First-principles data

1. NiGe in C2/m: DFT (LDA) N(E) within ~0.2 eV of E_F 0.376 states/eV per atom
2. BaZrO3 in I4/mcm, interstitial Zr: DD-RSH-CAM (remark: further charges may be stable) (+4/+3) charge transition level above the VBM 4.08 eV, (+4/+3) charge transition level below the CBM 1.74 eV, (+3/+2) charge transition level above the VBM 4.71 eV, (+3/+2) charge transition level below the CBM 1.11 eV, (+2/0) charge transition level above the VBM 4.91 eV, (+2/0) charge transition level below the CBM 0.92 eV